Computed values

formula, symmetry, theory, remark, enthalpy of mixing ΔH_mix from the P-3m1 end members Sr2TeBr2 and Sr2TeCl2 [meV atom⁻¹]
Sr4Te2Br3Cl, "Cm, monoclinic", DFT-LDA, doubtful: it includes the strain energy of another functional's geometry, 3.357